Computed values

r²SCAN+rVV10 predicts that HfP2S8 (P-4n2) has an average Bader charge of Hf of 2.16 e, an average Bader charge of P of 1.61 e and an average Bader charge of S of -0.67 e.

r²SCAN+SOC predicts that Ta4CP2N (P-3m1) (on the lattice of V4CP2N) has a mean density of states in a window of roughly ±0.2 eV centred on EF of 0.366 states/eV per atom.

DFT (r2SCAN) gives SrMgPt2Zn (I-4m2) a ρ × λ (worst axis) of 19.5 ×10⁻¹⁶ Ω m².

DFT (r2SCAN) predicts that Sc5Sn3As (P63/mcm) has a mean Bader basin volume V_Bader of Sc of 12.7 Å3, a mean Bader basin volume V_Bader of Sn of 37.3 Å3 and a mean Bader basin volume V_Bader of As of 25.3 Å3.

r²SCAN+rVV10 shifted to the HSE06 gap gives Ba6Bi2SbP (P21/c) a refractive index n at 21° from [100] (λ = 589 nm) of 3.93, a principal refractive index at 589 nm (axis inclined 14° to c) of 4.01 and a refractive index n along [010] at λ = 589 nm of 4.21.

r²SCAN+rVV10 predicts that La2Ir2Te (P63/mmc) has an interband ε2 averaged over 800–2500 nm of 13.

r²SCAN+rVV10 gives CuInTeS (I212121) a Cu rms displacement from equilibrium along a, ⟨u_a²⟩^(1/2), at 298 K of 0.136 Å, an rms displacement u_rms of Cu along [010] at T = 298 K of 0.139 Å, a Cu c-axis RMS displacement at 298 K of 0.133 Å, an In rms displacement from equilibrium along a, ⟨u_a²⟩^(1/2), at 298 K of 0.117 Å, an rms displacement u_rms of In along [010] at T = 298 K of 0.112 Å and an In c-axis RMS displacement at 298 K of 0.114 Å.

r²SCAN+U+rVV10 predicts that Co(NH3)2Cl2 (C2/m) has an elastic constant C46 of 3.2 GPa.

the RPA on the bulk modulus (on r²SCAN's orbitals) predicts that MoRhP (Pnma) has a bulk modulus K calculated within the RPA of 256 GPa.

HSE06+D3 gives CaGe2As2 (R-3m) a theoretical band-gap energy of 0.00 eV.

r²SCAN+rVV10 predicts that a neutral P vacancy in chalcopyrite CdSnP2 (I-42d) (P-rich) has a defect formation enthalpy ΔHf of 1.82 eV.

hybrid DFT (HSE06) gives SrCu2Se2 (Pnma) a theoretical smallest direct gap of 1.51 eV and a theoretical band gap with SOC of 1.50 eV.

DFT (r2SCAN) predicts that AcOsAl4Si2 (P4/mmm) has an interband part of Im ε(ω) at a photon energy of 0.5 eV of 53, an interband part of Im ε(ω) at a photon energy of 0.75 eV of 41, an interband part of Im ε(ω) at a photon energy of 1 eV of 36, an interband part of Im ε(ω) at a photon energy of 1.25 eV of 27, an interband part of Im ε(ω) at a photon energy of 1.5 eV of 22 and an interband part of Im ε(ω) at a photon energy of 2 eV of 18.

HSE06+SOC predicts that the Ge1−xSnx (x = 0.125)/Si1−xSnx (x = 0.125) heterojunction, coherently strained to (001)-oriented Ge has a conduction band step from Ge0.875Sn0.125 to Si0.875Sn0.125 of -0.403 eV and a valence band step from Si0.875Sn0.125 to Ge0.875Sn0.125 of 0.654 eV.

r²SCANh gives AlBO3 (P21/c) a theoretical smallest direct gap of 8.25 eV, a crystallographic density Dx of 3.72 g/cm^3 and a decomposition energy (negative if stable) of 39 meV/atom.

DFT (r2SCAN) predicts that NbPt12In3 (P4/mmm) has a density of electronic states at εF of 0.53 per eV per atom.